Simulation summary

NiPdSi₂ in P2₁/m / anisotropic Eliashberg theory in PBEsol / superconducting critical temperature Tc (anisotropic Migdal–Eliashberg): 0.0 K
Li₂Pd₂H₃ in P4/mmm / anisotropic Eliashberg theory in PBEsol / superconducting critical temperature Tc (anisotropic Migdal–Eliashberg): 2.2 K